Computed values

Crystal	Space group	Method	Result
La2Au4ZnGe3	P-4m2, no. 115	r2SCAN	EFG asymmetry (La) 0.99; abs(CQ) for La 22.8 MHz; position of the highest-frequency peak in the lanthanum NQR spectrum 4.37 MHz; main component Vzz of the EFG tensor at Zn -2.68 ×10²¹ V/m²; EFG asymmetry (Zn) 0.00
Cs	Cmcm, no. 63	r2SCAN	EFG asymmetry (Cs) 0.64
NbVPt6	P4/mmm, no. 123	r2SCAN	EFG asymmetry (Nb) 0.00; main component Vzz of the EFG tensor at V 1.09 ×10²¹ V/m²; EFG asymmetry (V) 0.00